Simulation summary

orthorhombic Ba7TiN6 (space group Pbcn) by r²SCAN → E_f -0.88 eV atom⁻¹
Sr2Mo0.5Ru0.5O4 (space group Immm), random mixed crystal by r²SCAN+U (remark: One of its two starts of the spins gave no result, and may have been far lower, so its energies are only upper limits) → E_f -2.60 eV atom⁻¹
orthorhombic BaCaCeO4 (space group Pmc2_1) by r²SCAN → E_f -3.29 eV atom⁻¹
orthorhombic HfZrAuN (space group Cmcm) by r²SCAN → E_f -1.31 eV atom⁻¹
orthorhombic Zr6Fe2Pd (space group Immm) by r²SCAN → E_f -0.11 eV atom⁻¹
monoclinic Zn4Ga6AlIn5 (space group C2/m) by HSE06 (remark: doubtful: it includes the strain energy of another functional's geometry) → E_f 0.11 eV atom⁻¹
tetragonal Cs2MgSnTe4 (space group I-42m) by r²SCAN → E_f -0.95 eV atom⁻¹
hexagonal LaZnAs (space group P6_3/mmc) by LDA → E_f -0.87 eV atom⁻¹
monoclinic V2Rh3Cu (space group P2/m) by r²SCAN → E_f -0.29 eV atom⁻¹
rhombohedral NbBSe (space group R-3m) by rVV10 → E_f -0.76 eV atom⁻¹
inverse spinel copper(II) ferrite (space group Imma) by revPBE+D3 (remark: D3 may have made this false) → E_f -0.99 eV atom⁻¹ [measured: CuFe2O4 (phase not stated): formation enthalpy -230.69 kcal/mol (single crystal, 298 K)]
monoclinic Sr2LaNbO6 (space group C2/m) by SevenNet-l3i5+D3(BJ) (machine-learned potential) → E_f -3.06 eV atom⁻¹
monoclinic NaGdAs2O7 (space group C2) by r²SCAN → E_f -2.12 eV atom⁻¹
triclinic TlMnPdCl6 (space group P1) by r²SCAN+U+rVV10 → E_f -0.98 eV atom⁻¹
triclinic C14H17NO6S (space group P-1) by r²SCAN+rVV10 → E_f -0.36 eV atom⁻¹
orthorhombic MnPdRhS4 (space group Imma) by r²SCAN → E_f -0.64 eV atom⁻¹